formula; symmetry; system; method; remark; result
SrIrAl4Si2; P4/mmm, no. 123; -; r2SCAN; -; cell volume per atom 18.5 A^3/atom
InGaP2(001) with a Ni2Si overlayer; -; -; r2SCAN; -; interfacial energy per unit area (γ_int) 1.24 J/m²
Tb3Zn11; Immm, no. 71; -; r2SCAN; -; E_f -0.39 eV per atom
AlWO4; Cmmm, no. 65; -; r2SCAN+U; -; "maximum phonon frequency 886 cm⁻¹; first moment of the normalized phonon density of states 430 cm⁻¹; Debye temperature Θ_D based on the mean phonon frequency ⟨ω⟩ 824 K; width of the widest forbidden frequency range between phonon bands 0 cm⁻¹; phonon zero-point energy E_ZP 79.9 meV per atom; specific heat capacity at constant volume c_V (T = 298 K) 0.379 J/(g K)"
Cu3CoF8; P1, no. 1; -; r2SCAN+U; without LO-TO splitting; highest-frequency Γ mode without LO–TO splitting 601 cm⁻¹
Ag2InGaTe4; I-4; (110) surface, ending in AgGaTe2 over Te, from the bulk band edges; HSE06; -; surface ionization potential (IP) 5.46 eV
Na2Mg6(CO3)7; P-62c; -; HSE06; -; "calculated minimum direct band gap 7.46 eV; crystal density 2.93 g/cc; signed distance to the hull of all other phases (positive above) 23 meV per atom"
Ca2MoSeO8; I-4, no. 82; -; PBEsol; -; calculated band gap E_g 3.77 eV
ZnGaAlO4; Imma; (100) surface, ending in half a plane of O over half a plane of Al, half a plane of O and ZnGaO2; r2SCAN; -; "energy of filled surface states above the top of the valence band 0.99 eV; surface LUMO depth below the bulk conduction band minimum 0.48 eV; isotropic surface stress f (tensile positive) -0.3 N/m"
Heusler Fe2TiSn(100); Fm-3m, no. 225; outermost layer 2 Fe, subsurface TiSn; r2SCAN; -; work function Φ 3.98 eV
Rb2PuZrTe4; P2/m, no. 10; -; r2SCAN+rVV10; -; "magnitude of m_s(Pu) with SOC 4.89 μB; magnitude of m_s(Zr) with SOC 0.49 μB; net spin magnetisation including spin-orbit coupling 5.85 μB per formula unit"
hexagonal Nb2AlC(10-10)/rhombohedral BaSiF6(11-20); -; -; r2SCAN+rVV10; -; "shortest nearest-neighbour distance across the interface 2.18 Å; interface dipole barrier 0.916 eV"
In2Sn2Se5; C2/m; -; r2SCAN+rVV10; -; "formation energy relative to the convex hull 116 meV per atom; crystal binding energy relative to isolated atoms 3.33 eV per atom; crystal density 5.24 g/cc; SOC-corrected formation energy -0.466 eV per atom"
CuZn3Ti4N8; P1, no. 1; -; r2SCAN; -; E_f -0.94 eV per atom
Na2AgAcCl6; R3, no. 146; -; r2SCAN+rVV10; -; "principal component of the electric field gradient at the silver site 1.80 ×10²¹ V/m²; η of the EFG at Ag 0.00; principal component of the electric field gradient at the actinium site 11.8 ×10²¹ V/m²; η of the EFG at Ac 0.00"
Y2AgAu3; P-3m1, no. 164; -; r2SCAN; -; maximum ρλ over the transport axes 20.1 ×10⁻¹⁶ Ω m²
Y2ZnSe4 spinel; -; H_{i}, Δμ at the growth limit of lowest defect ΔH_f; r2SCAN+rVV10 with HSE06 band edges; -; "defect formation energy of the +1 charge state for E_F at the valence band edge 0.51 eV; defect formation energy of the -1 charge state for E_F at the valence band edge 2.38 eV"
cubic yttrium oxide fluoride; F-43m, no. 216; -; r2SCAN; -; "maximum longitudinal piezoelectric stress coefficient 0.96 C/m2; maximum longitudinal piezoelectric strain coefficient 8.5 pC/N; maximum shear piezoelectric coefficient d 14.7 pC/N; hydrostatic piezoelectric strain coefficient (magnitude) 0.0 pC/N; largest longitudinal piezoelectric voltage constant 65.1 mV m/N; square of the maximum thickness-mode electromechanical coupling factor 3.2 %"
Mg2AgAuAs2; Pm, no. 6; -; r2SCAN; -; "minimum Mg–Au interatomic distance 2.67 Å; minimum Ag–As interatomic distance 2.68 Å; minimum Au–As interatomic distance 2.69 Å; minimum Mg–Ag interatomic distance 2.70 Å"
α-perfluoromethane; C2/c, no. 15; at 4 GPa; LDA; -; frequency of the lowest Γ-point optical mode (negative values denote imaginary frequencies) 86.51 cm⁻¹
tetragonal CaCrO4(110)/tetragonal GdVO4(110), fit 2; -; -; r2SCAN+rVV10; -; "interfacial work of separation 1.73 J/m²; shortest nearest-neighbour distance across the interface 2.31 Å; interface dipole barrier -0.483 eV"
ReOs3B4; P-6m2, no. 187; -; r2SCAN; -; r2SCAN square-wire resistivity ρ (w = 8 nm, T = 300 K) 18.4 μΩ·cm
C10H8Cl4O6Pb; C2/c; -; r2SCAN+rVV10; -; E_f -0.52 eV per atom
tilasite (CaMg(AsO4)F); -; v_{Ca}; r2SCAN with HSE06 band edges; -; "zero-phonon line energy E_ZPL for capture of an electron by the defect with charge -1 3.99 eV; relaxation energy E_rel (electron capture, initial charge -1) 1.61 eV; average phonon energy for electron capture in charge state -1 59 meV; S (Huang–Rhys, lower bound) for e⁻ capture at q = -1 27.0; classical ΔE_b for nonradiative electron capture at charge -1 0.89 eV; PL band maximum ħω_max for radiative capture of a CBM electron in charge state -1 2.39 eV"